r2SCAN predicts that La2Au4Zn2GaSn (space group C222) has a unit-cell volume of 436.0 Å³ and a number of atoms in the cell of 20.
HSE06 gives rhombohedral LiH3N3C3Se3Cl (space group R3m, no. 160) a volume of the conventional unit cell (hexagonal axes) of 801.8 Å³, a number of formula units Z of 3 and a volume per atom of 19.09 Å³.